Na5H5B6O14 in P-1 / HSE / total magnetization: 0.00 μB per formula unit
Eu2ZnAl7 in No. 99 / r²SCAN / total magnetization: 13.95 μB per formula unit
NaNi3O4 in No. 71 / r2SCAN+U / total magnetization: 1.00 μB per formula unit
HfNTe in P4/nmm / r2SCAN+rVV10 / total magnetization: 0.00 μB per formula unit
Sb2O3 in Pccn / HSE / total magnetization: 0.00 μB per formula unit
VReBr3Cl3 in No. 143 / r2SCAN+U / total magnetization: 0.00 μB per formula unit
Ba2LuZrHO5 in Cm / r²SCAN / total magnetization: 0.00 μB per formula unit
EuLiSF in No. 129 / GGA-PBEsol (remark: another spin order may be lower) / total magnetization: 7.0 μB per formula unit